Computed values

1. Mo₃O₄(PO₄)₃ (P1̄, No. 2): r²SCAN+U spontaneous magnetization 0.039 T
2. CaWF₆ (calcium tungsten fluoride) (R3̄, No. 148): r²SCAN+U spontaneous magnetization 0.18 T
3. Y-Fe-Zn compound Y₃FeZn (C2/m, No. 12): r2SCAN meta-GGA spontaneous magnetization 0.061 T, spin polarization at the Fermi level -11 %
4. Co-Ni-Pt compound Co₃Ni₆Pt (P2₁/m, No. 11): r2SCAN meta-GGA spontaneous magnetization 1.13 T, spin polarization at the Fermi level -74 %
5. Co-Ni-Pt compound Co₄NiPt (P6/mmm, No. 191): r2SCAN meta-GGA spontaneous magnetization 1.50 T, spin polarization at the Fermi level -61 %
6. Ti-Ni-Pt compound TiNi₄Pt₃ (I4/mmm, No. 139): r2SCAN meta-GGA spontaneous magnetization 0.088 T, spin polarization at the Fermi level -37 %
7. Ba₂FePtO₆ (barium iron platinum oxide) (Fm3̄m, No. 225): r²SCAN+U spontaneous magnetization 0.54 T, spin polarization at the Fermi level -100 %
8. Ti5VZn2 (I4/mmm): r2SCAN meta-GGA spontaneous magnetization 0.19 T, spin polarization at the Fermi level 19 %
9. Gd4IrCd (F-43m): r2SCAN meta-GGA spontaneous magnetization 0.27 T, spin polarization at the Fermi level -9 %
10. RbNpSnTe₃ (rubidium neptunium tin telluride) (P2₁/m, No. 11): r²SCAN+rVV10 spontaneous magnetization 0.20 T
11. Cr-Fe-Ir compound CrFeIr₆ (P6̄m2, No. 187): r2SCAN meta-GGA spontaneous magnetization 0.10 T, spin polarization at the Fermi level 28 %
12. Ca₂CeMoO₆ (calcium cerium molybdenum oxide) (P2₁/c, No. 14): r²SCAN+U spontaneous magnetization 0.17 T
13. L21 Cu₂MnIn: r2SCAN meta-GGA spontaneous magnetization 0.80 T, spin polarization at the Fermi level -23 %; vs observed: saturation magnetisation 0.77 T (0 K)
14. NiP2O7 (P-1): r²SCAN+U spontaneous magnetization 0.36 T
15. Rb₂ZnNp₃O₁₂ (rubidium zinc neptunium oxide) (C2/m, No. 12): r²SCAN+U spontaneous magnetization 0.037 T
16. GaCr₂O₆ (gallium chromium oxide) (P4₂/mnm, No. 136): r²SCAN+U spontaneous magnetization 0.40 T, spin polarization at the Fermi level 100 %
17. Cs2AgPdO4 (Amm2): r2SCAN meta-GGA spontaneous magnetization 0.060 T
18. CuSeO₄ (C222₁, No. 20): r2SCAN meta-GGA spontaneous magnetization 0.14 T
19. Ni₂FeTe₃ (nickel iron telluride) (P2₁/m, No. 11): r²SCAN+rVV10 spontaneous magnetization 0.25 T, spin polarization at the Fermi level 35 %
20. CsPbFe₂Cl₈ (cesium lead iron chloride) (P1̄, No. 2): r²SCAN+U+rVV10 spontaneous magnetization 0.28 T, spin polarization at the Fermi level -100 %
21. EuInBr3 (Cmcm): r²SCAN+rVV10 spontaneous magnetization 0.48 T
22. LiPu₄F₁₀ (lithium plutonium fluoride) (P1̄, No. 2): r²SCAN+U spontaneous magnetization 1.13 T, spin polarization at the Fermi level 100 %
23. Sc-Mn-Pd compound ScMnPd₂ (Fm3̄m, No. 225): r2SCAN meta-GGA spontaneous magnetization 0.80 T, spin polarization at the Fermi level -3 %
24. Fe2NiPt (I-4m2): r2SCAN meta-GGA spontaneous magnetization 1.68 T, spin polarization at the Fermi level -64 %; vs observed: Fe0.5Pt0.25Ni0.25 (alloy, L1_0, P4/mmm): saturation magnetisation 1.659 T (film)
25. GdPdHg (P-62m): r2SCAN meta-GGA spontaneous magnetization 1.33 T, spin polarization at the Fermi level 13 %
26. CuV4Se8 (F-43m): r2SCAN meta-GGA spontaneous magnetization 0.26 T, spin polarization at the Fermi level 51 %
27. Mg₃₀TiVO₃₂ (magnesium titanium vanadium oxide) (P4/mmm, No. 123): r²SCAN+U spontaneous magnetization 0.019 T
28. Co-Pt compound Co₃Pt (P4/mmm, No. 123): r2SCAN meta-GGA spontaneous magnetization 1.48 T, spin polarization at the Fermi level -64 %; vs observed: Co3Pt (phase not stated): saturation magnetisation 1.382 T (chemically ordered)
29. CoCrO₄ (cobalt chromium oxide) (I4₁md, No. 109): r²SCAN+U spontaneous magnetization 0.22 T, spin polarization at the Fermi level 100 %
30. Lu₂Co₃Si₅ (lutetium cobalt silicide) (C2/c, No. 15): r2SCAN meta-GGA spontaneous magnetization 0.047 T, spin polarization at the Fermi level 0.0 %
31. Ca-Hf-Ni compound CaHf₂Ni₉ (R3̄m, No. 166): r2SCAN meta-GGA spontaneous magnetization 0.11 T, spin polarization at the Fermi level -51 %
32. NiAsS (Pmn2₁, No. 31): r2SCAN meta-GGA spontaneous magnetization 0.16 T, spin polarization at the Fermi level -30 %